{"formula": "Ta3Ru", "sg": "#123", "xc": "r²SCAN", "E_hull [meV per atom]": 0.0, "energy of cohesion [eV atom⁻¹]": 7.85, "N(EF) [per eV per atom]": 0.36, "bare electronic specific heat coefficient γ [mJ/(mol K²)]": 3.36, "mass density [g/cm3]": 15.91, "ΔHf (incl. SOC) [eV atom⁻¹]": -0.323}